Sr₂LaMg₂In₂ in R3̄m, rhombohedral / r²SCAN / average Bader charge of Sr 1.04 e / average Bader charge of La 1.11 e / average Bader charge of Mg 1.17 e / average Bader charge of In -2.77 e
Mn2V3Te8 in C2/m / r²SCAN+rVV10 / average Bader charge of Mn 0.92 e / average Bader charge of V 1.14 e / average Bader charge of Te -0.66 e
La₃Ni₂In₃ in C2/m, monoclinic / r²SCAN / average Bader charge of La 1.25 e / average Bader charge of Ni -0.81 e / average Bader charge of In -0.71 e
KGa(PO4)F in Pna21 / r²SCAN / average Bader charge of K 0.89 e / average Bader charge of Ga 2.14 e / average Bader charge of P 3.89 e / average Bader charge of O -1.53 e / average Bader charge of F -0.79 e
In₃Ga in Fm3̄m, cubic / r²SCAN / average Bader charge of In 0.04 e / average Bader charge of Ga -0.12 e
AlVO₄ in C2/m, monoclinic / r²SCAN / average Bader charge of Al 2.60 e / average Bader charge of V 2.35 e / average Bader charge of O -1.24 e
Ba₄CaMg in P4/mmm, tetragonal / r²SCAN / average Bader charge of Ba 0.48 e / average Bader charge of Ca -0.68 e / average Bader charge of Mg -1.25 e
SrPbSn₂Cl₈ in P1̄, triclinic / r²SCAN+rVV10 / average Bader charge of Sr 1.64 e / average Bader charge of Pb 1.36 e / average Bader charge of Sn 1.35 e / average Bader charge of Cl -0.71 e
BaPtGa₄ in Pmma, orthorhombic / r²SCAN / average Bader charge of Ba 1.22 e / average Bader charge of Pt -1.43 e / average Bader charge of Ga 0.05 e
Sc₅Co₂Te in I4/mcm, tetragonal / r²SCAN / average Bader charge of Sc 1.28 e / average Bader charge of Co -2.29 e / average Bader charge of Te -1.82 e
CsKGeSe2S in C2/m / r²SCAN+rVV10 / average Bader charge of Cs 0.81 e / average Bader charge of K 0.83 e / average Bader charge of Ge 1.15 e / average Bader charge of Se -0.86 e / average Bader charge of S -1.06 e
Sc5Mg4Pt4 in I4/m / r²SCAN / average Bader charge of Sc 1.47 e / average Bader charge of Mg 1.43 e / average Bader charge of Pt -3.27 e
CeHPo in P6̄m2, hexagonal / r²SCAN / average Bader charge of Ce 1.65 e / average Bader charge of H -0.63 e / average Bader charge of Po -1.02 e
C₂₈H₂₉NO₅ in P1, triclinic / r²SCAN+rVV10 / average Bader charge of C 0.20 e / average Bader charge of H 0.05 e / average Bader charge of O -1.17 e / average Bader charge of N -1.25 e
Co₂GaGe₂ in C2/c, monoclinic / r²SCAN / average Bader charge of Co -0.19 e / average Bader charge of Ga 0.37 e / average Bader charge of Ge 0.01 e
La₅Si₂Te₂ in Cmce, orthorhombic / r²SCAN+rVV10 / average Bader charge of La 1.23 e / average Bader charge of Si -1.66 e / average Bader charge of Te -1.41 e